crystal, space group, functional, result
Th2AlH4, I4/mcm, PBEsol, unit cell volume (Z = 4) 367.9 Å³
Hf2PtZn, P4/mmm, r2SCAN, unit cell volume (Z = 1) 71.64 Å³
V3Pd4, P6/mmm, HSE06, unit cell volume 97.67 Å³; number of formula units Z 1
copper germanium telluride, Fdd2, r²SCAN+rVV10, unit cell volume 2532 Å³; number of atoms in the cell 96; volume per atom 26.38 Å³